First-principles data

manganese tetraboride (MnB4) [Pnnm, #58] | DFT (r2SCAN) | mean on-site force constant Φii of Mn: 403 N/m | mean on-site force constant Φii of B: 281 N/m
Ni2FeSbO6 [R3, #146] | r2SCAN+U | mean on-site force constant Φii of Ni: 211 N/m | mean on-site force constant Φii of Fe: 224 N/m | mean on-site force constant Φii of Sb: 552 N/m | mean on-site force constant Φii of O: 221 N/m
Nd2TeS2 [P-3m1, #164] | r2SCAN+rVV10 | mean on-site force constant Φii of Nd: 121 N/m | mean on-site force constant Φii of Te: 66 N/m | mean on-site force constant Φii of S: 116 N/m
Ba2Co(SeO3)2Cl2 [Pnnm, #58] | r2SCAN+U | mean on-site force constant Φii of Ba: 78 N/m | mean on-site force constant Φii of Co: 145 N/m | mean on-site force constant Φii of Se: 556 N/m | mean on-site force constant Φii of Cl: 49 N/m | mean on-site force constant Φii of O: 218 N/m
titanium aluminum carbide Ti3AlC4 [Pm-3m, #221] | DFT (r2SCAN) | mean on-site force constant Φii of Ti: 255 N/m | mean on-site force constant Φii of Al: 130 N/m | mean on-site force constant Φii of C: 228 N/m
(O2)SnF5 [C2, #5] | r2SCAN+rVV10 | mean on-site force constant Φii of Sn: 530 N/m | mean on-site force constant Φii of O: 542 N/m | mean on-site force constant Φii of F: 130 N/m
magnesium hafnium oxide Mg2HfO4 [C2/m, #12] | DFT (r2SCAN) | mean on-site force constant Φii of Mg: 210 N/m | mean on-site force constant Φii of Hf: 366 N/m | mean on-site force constant Φii of O: 219 N/m
rhombohedral neodymium oxyfluoride | DFT (r2SCAN) | mean on-site force constant Φii of Nd: 227 N/m | mean on-site force constant Φii of O: 164 N/m | mean on-site force constant Φii of F: 86 N/m
AgAlSeS [I212121, #24] | DFT (r2SCAN) | mean on-site force constant Φii of Ag: 44 N/m | mean on-site force constant Φii of Al: 185 N/m | mean on-site force constant Φii of Se: 142 N/m | mean on-site force constant Φii of S: 149 N/m
Ni(NO3)3 [Ima2, #46] | r2SCAN+U | mean on-site force constant Φii of Ni: 240 N/m | mean on-site force constant Φii of N: 823 N/m | mean on-site force constant Φii of O: 375 N/m
BaPtGeO6 [P312, #149] | DFT (r2SCAN) | mean on-site force constant Φii of Ba: 72 N/m | mean on-site force constant Φii of Pt: 750 N/m | mean on-site force constant Φii of Ge: 321 N/m | mean on-site force constant Φii of O: 214 N/m
silver palladium fluoride Ag2PdF4 [I4/mmm, #139] | DFT (r2SCAN) | mean on-site force constant Φii of Ag: 47 N/m | mean on-site force constant Φii of Pd: 385 N/m | mean on-site force constant Φii of F: 104 N/m
CuSi2P3 [Cc, #9] | DFT (r2SCAN) | mean on-site force constant Φii of Cu: 119 N/m | mean on-site force constant Φii of Si: 236 N/m | mean on-site force constant Φii of P: 220 N/m
holmium oxysulfate (Ho2O2(SO4)) [C2/c, #15] | DFT (r2SCAN) | mean on-site force constant Φii of Ho: 226 N/m | mean on-site force constant Φii of S: 1266 N/m | mean on-site force constant Φii of O: 316 N/m
magnesium oxide (MgO) [P63/mmc, #194] | DFT (r2SCAN) | mean on-site force constant Φii of Mg: 191 N/m | mean on-site force constant Φii of O: 199 N/m
Hg6Si2O7 [C2/m, #12] | DFT (r2SCAN) | mean on-site force constant Φii of Hg: 141 N/m | mean on-site force constant Φii of Si: 676 N/m | mean on-site force constant Φii of O: 271 N/m
CaZnFe(AsO4)2(O2) [P-1, #2] | r2SCAN+U | mean on-site force constant Φii of Ca: 93 N/m | mean on-site force constant Φii of Zn: 148 N/m | mean on-site force constant Φii of Fe: 239 N/m | mean on-site force constant Φii of As: 767 N/m | mean on-site force constant Φii of O: 267 N/m
Cs2ThBr5Cl [I4mm] | r2SCAN+rVV10 | mean on-site force constant Φii of Cs: 16 N/m | mean on-site force constant Φii of Th: 229 N/m | mean on-site force constant Φii of Br: 55 N/m | mean on-site force constant Φii of Cl: 57 N/m
Rb2GeSi3O9 [P63/m, #176] | DFT (r2SCAN) | mean on-site force constant Φii of Rb: 47 N/m | mean on-site force constant Φii of Ge: 439 N/m | mean on-site force constant Φii of Si: 749 N/m | mean on-site force constant Φii of O: 342 N/m
211 MAX phase chromium aluminum carbide | DFT (r2SCAN) | mean on-site force constant Φii of Cr: 259 N/m | mean on-site force constant Φii of Al: 131 N/m | mean on-site force constant Φii of C: 272 N/m
rhodium niobium oxide RhNbO4 [I41md, #109] | DFT (r2SCAN) | mean on-site force constant Φii of Rh: 476 N/m | mean on-site force constant Φii of Nb: 381 N/m | mean on-site force constant Φii of O: 241 N/m
LaCo2B2 [I4/mmm] | DFT (r2SCAN) | mean on-site force constant Φii of La: 95 N/m | mean on-site force constant Φii of Co: 278 N/m | mean on-site force constant Φii of B: 186 N/m
Ba-Zn-Al compound BaZn2Al2 [I4/mmm, #139] | DFT (r2SCAN) | mean on-site force constant Φii of Ba: 79 N/m | mean on-site force constant Φii of Zn: 66 N/m | mean on-site force constant Φii of Al: 67 N/m
lanthanum niobium oxide La3NbO7 [Pnma, #62] | DFT (r2SCAN) | mean on-site force constant Φii of La: 190 N/m | mean on-site force constant Φii of Nb: 445 N/m | mean on-site force constant Φii of O: 154 N/m
barium lanthanum aluminum telluride Ba2LaAlTe5 [Cmc21, #36] | r2SCAN+rVV10 | mean on-site force constant Φii of Ba: 57 N/m | mean on-site force constant Φii of La: 101 N/m | mean on-site force constant Φii of Al: 114 N/m | mean on-site force constant Φii of Te: 75 N/m
AlCrF6 [R-3] | r2SCAN+U | mean on-site force constant Φii of Al: 372 N/m | mean on-site force constant Φii of Cr: 460 N/m | mean on-site force constant Φii of F: 171 N/m
2H-NbSe2 [P63/mmc] | r2SCAN+rVV10 | mean on-site force constant Φii of Nb: 242 N/m | mean on-site force constant Φii of Se: 146 N/m
tin(II) iodide (SnI2) [C2/m, #12] | r2SCAN+rVV10 | mean on-site force constant Φii of Sn: 44 N/m | mean on-site force constant Φii of I: 42 N/m
ordered Hf0.75Zr0.25O2 [P1, #1] | DFT (r2SCAN) | mean on-site force constant Φii of Hf: 359 N/m | mean on-site force constant Φii of Zr: 348 N/m | mean on-site force constant Φii of O: 225 N/m
YVOSe2 [C2/m] | DFT (r2SCAN) | mean on-site force constant Φii of Y: 138 N/m | mean on-site force constant Φii of V: 156 N/m | mean on-site force constant Φii of O: 156 N/m | mean on-site force constant Φii of Se: 116 N/m
spinel zinc cobaltite | r2SCAN+U | mean on-site force constant Φii of Zn: 189 N/m | mean on-site force constant Φii of Co: 523 N/m | mean on-site force constant Φii of O: 298 N/m
Rb2NbF6 [P-3m1] | DFT (r2SCAN) | mean on-site force constant Φii of Rb: 35 N/m | mean on-site force constant Φii of Nb: 532 N/m | mean on-site force constant Φii of F: 100 N/m